Calculated properties

r²SCAN gives PbCrO3 (space group Fd-3m) a largest local moment of 1.68 μB, a magnetisation μ_0M of 0.30 T, an absolute spin polarisation at the Fermi level of 89 % and a lowest energy among non-FM spin configurations, referenced to FM of 116 meV per magnetic atom. In experiments on PbCrO3 (perovskite, Pm-3m), the ordered moment is 1.9 μB (for Cr, neutron diffraction).

r²SCAN predicts that Sr3CoO5 (space group P63) (remark: the magnetic order is undecided) has a largest local moment of 2.93 μB, a magnetisation μ_0M of 0.00 T and a lowest energy among non-FM spin configurations, referenced to FM of -1 meV per magnetic atom.

r²SCAN gives MnGeO3 (space group Pm-3m) a largest local moment of 4.57 μB, a magnetisation μ_0M of 0.00 T and a lowest energy among non-FM spin configurations, referenced to FM of -19 meV per magnetic atom. Experimentally, MnGeO3 (orthopyroxene (enstatite type), Pbca) has an ordered moment of 4.04 μB (for Mn, 4.2 K, second Mn sublattice, neutron diffraction).

r²SCAN gives Sr3Fe8Ge2As6 (space group Cmm2) a largest local moment of 2.88 μB, a magnetisation μ_0M of 0.00 T, an absolute spin polarisation at the Fermi level of 0.0 % and a lowest energy among non-FM spin configurations, referenced to FM of -177.7 meV per magnetic atom.